{"formula": "tetragonal La2Co2SnSi", "sg": "P4mm", "xc": "r2SCAN with spin–orbit coupling", "magnetic anisotropy constant [MJ/m³]": 0.36, "magnetic anisotropy energy [meV per magnetic atom]": 0.15, "magnetic anisotropy field [T]": 3.6, "magnetic hardness parameter": 2.68, "bound on the energy product [kJ/m³]": 12, "spin magnetisation [T]": 0.25}
{"formula": "orthorhombic Sr2MnGaO5", "sg": "Fmmm", "xc": "r2SCAN with spin–orbit coupling", "magnetic anisotropy constant [MJ/m³]": 0.88, "magnetic anisotropy energy [meV per magnetic atom]": 0.66}
{"formula": "tetragonal RuPd3Pt4", "sg": "I4/mmm", "xc": "r2SCAN with spin–orbit coupling", "magnetic anisotropy constant [MJ/m³]": 1.74, "magnetic anisotropy energy [meV per magnetic atom]": 1.3}
{"formula": "rhombohedral Ta3VMoSe10", "sg": "R3m", "xc": "r2SCAN with spin–orbit coupling", "magnetic anisotropy constant [MJ/m³]": -7.69, "magnetic anisotropy energy [meV per magnetic atom]": -3.9}
{"formula": "tetragonal Fe6CoIr", "sg": "P4/mmm", "xc": "r2SCAN with spin–orbit coupling", "magnetic anisotropy constant [MJ/m³]": -3.02, "magnetic anisotropy energy [meV per magnetic atom]": -0.26, "spin magnetisation [T]": 2.32}
{"formula": "rhombohedral Mn2GaC", "sg": "R-3m", "xc": "r2SCAN with spin–orbit coupling", "magnetic anisotropy constant [MJ/m³]": -0.56, "magnetic anisotropy energy [meV per magnetic atom]": -0.079}
{"formula": "rhombohedral Ni3VSe3S", "sg": "R3m", "xc": "r2SCAN with spin–orbit coupling", "magnetic anisotropy constant [MJ/m³]": -0.34, "magnetic anisotropy energy [meV per magnetic atom]": -0.11, "spin magnetisation [T]": 0.22}
{"formula": "triclinic Cs4MnAs2S8", "sg": "P-1", "xc": "r2SCAN with spin–orbit coupling", "magnetic anisotropy constant [MJ/m³]": 0.0068, "magnetic anisotropy energy [meV per magnetic atom]": 0.020}